DFT results

The (110) face of Co2GaPb (Fm-3m) (slab: large) was studied in BEEF-vdW, on RPBE's structures, where its adsorption energy of O by BEEF-vdW equals -0.39 eV.